Crystal	Symmetry	Case	Method	Remark	Result	lab value
BaAgPS4	I-4	-	r2SCAN meta-GGA	-	Kurtz–Perry effective second-harmonic generation coefficient d_KP 16.9 pm/V; largest nonlinear optical coefficient d with fundamental and second harmonic polarised in the same direction 23.2 pm/V; Miller coefficient 0.363 pm/V	-
Pd8PtMg3	R-3m	-	PET-OMAD-S (machine-learned potential)	-	B_0 144 GPa	-
V2CuAg2BaO8	P-1	-	r2SCAN+U	-	magnetisation μ_0M 0.061 T	-
AlZn5Cu4	C2/m	-	r2SCAN meta-GGA	-	(ρλ)_max (worst transport axis) 14.4 ×10⁻¹⁶ Ω m²	-
KTlCl4	I41/a	holes	r2SCAN + SOC	The holes are so heavy that they may hop rather than move in bands, which the calculation assumes	peak τ-scaled power factor σS²/τ at 300 K 10 ×10¹⁰ W/(m K² s); peak τ-scaled power factor σS²/τ at 600 K 13 ×10¹⁰ W/(m K² s); peak τ-scaled power factor σS²/τ at 900 K 14 ×10¹⁰ W/(m K² s)	-
molybdenum oxytetrafluoride (MoOF4)	P21/c	-	r2SCAN+rVV10	-	B_0 17 GPa	-
CsLaCdSe3	Cmcm	-	HSE06 hybrid DFT	-	calculated E_g^dir 3.01 eV; calculated E_g (with SOC) 2.89 eV; mass per unit volume 4.91 g cm⁻³; energy relative to competing phases -11 meV atom⁻¹	-
Hg4CdTe5	Cm	Al atom occupying a Hg lattice site (Al_Hg) (site 2 of 2), 1 in 12	r2SCAN meta-GGA	doubtful	substitution energy -0.22 eV	-
YbKSiS4	P21	-	revPBE+D3	-	calculated electronic band gap 0.00 eV	YbKSiS4 (monoclinic): band gap 2.34 eV (single crystal)
Cr6V5Ti	Immm	-	r2SCAN meta-GGA	-	EFG tensor eigenvalue V_zz for Ti -0.39 ×10²¹ V/m²; titanium electric field gradient (EFG) asymmetry parameter 0.25; Ti quadrupolar coupling constant C_Q (absolute value) 2.31 MHz; highest zero-field quadrupole resonance frequency of the Ti nuclei 0.493 MHz	-
Rb2As2Se3S	P1	-	HSE06 hybrid DFT	-	calculated electronic band gap 2.25 eV	-
Cr3GaN2	Cmcm	-	r2SCAN meta-GGA	metallic, and in good metals electrons carry most of the heat	B/G ratio 1.36; longitudinal sound velocity v_L 7.29 km s⁻¹; sound velocity v_T (shear mode) 4.44 km s⁻¹; Debye velocity 4.91 km s⁻¹; T_Debye 661 K; amorphous limit of the lattice thermal conductivity 1.8 W m-1 K-1	-
MnMgLi2F6	R3	-	r2SCAN+U	-	electron effective mass 0.61 m_e	-
Pt5V	Cmmm	-	r2SCAN meta-GGA	-	magnetisation μ_0M 0.16 T; spin polarisation at the Fermi level 28 %	-
InAgMgTe3	Cm	-	PET-OMat-S (machine-learned potential)	-	formation energy from the elements -0.48 eV per atom	-
C8H20CdI4N2	P2/c	-	r2SCAN+rVV10	-	average atomic basin volume of nitrogen from Bader analysis 7.3 Å³; average atomic basin volume of hydrogen from Bader analysis 6.1 Å³; average atomic basin volume of cadmium from Bader analysis 20.7 Å³; average atomic basin volume of carbon from Bader analysis 8.4 Å³; average atomic basin volume of iodine from Bader analysis 54.0 Å³	-